Simulation summary

[r²SCAN+rVV10] IrTe6I3 (space group R-3c), at 300 K: κph ∥ a = 0.50 W/mK, lattice thermal conductivity κl in the b direction = 0.50 W/mK, κL along c = 2.0 W/mK